Calculated properties

## Mg$_{2}$PbCl$_{6}$ in P$\bar{3}$1m, (0001) biaxial strain, ε = +1.5%
DFT-HSE06 results
strain along the (0001) plane normal: -1.811 %

## Tl$_{2}$SrPbO$_{6}$ in R3
DFT-r2SCAN results
E above hull: 41 meV per atom
crystal binding energy relative to isolated atoms: 3.90 eV atom⁻¹
mass per unit volume: 8.77 g/cc
formation energy per atom including spin-orbit coupling: -1.273 eV atom⁻¹

## CoPd3Pt4 in I4/mmm
r²SCAN + SOC results
m$_{orb}$(Co) for M ∥ a: 0.050 μB
m$_{orb}$(Pt) for M ∥ a: 0.119 μB

## C$_{8}$H$_{5}$NO$_{2}$ in P$\bar{1}$
r²SCAN+rVV10 results
modulus of rigidity: 6.0 GPa
Young's modulus: 16.0 GPa
Poisson ratio (ν): 0.33
mass per unit volume: 1.55 g/cc
bulk modulus B: 13.8 GPa
elastic anisotropy (universal index): 5.7

## CaPdZn$_{2}$Si in Imm2
DFT-r2SCAN results
remark: metallic, and in good metals electrons carry most of the heat
B/G: 3.06
v$_{l}$: 4.60 km/s
v$_{t}$: 2.19 km/s
mean acoustic wave velocity: 2.47 km/s
Debye temperature (Θ$_{D}$): 281 K
glass limit of κ$_{lat}$: 0.73 W/mK

## Li$_{4}$Sr$_{3}$Sn$_{2}$N$_{6}$ in C2/m
DFT-r2SCAN results
computed E$_{g}$ (direct): 1.88 eV
computed band gap with SOC: 1.88 eV

## Hf$_{6}$VIr$_{5}$ in Cmmm
DFT-r2SCAN results
average QTAIM atomic volume of Hf: 12.9 Å^3
average QTAIM atomic volume of V: 14.2 Å^3
average QTAIM atomic volume of Ir: 23.0 Å^3

## Sr$_{3}$ZrV$_{2}$O$_{9}$ in C2
r²SCAN+U results
largest magnetic moment from the spin density integrated over an atomic sphere: 0.75 μB
ΔE (lowest non-altermagnetic order minus lowest altermagnetic order): -27 meV per magnetic atom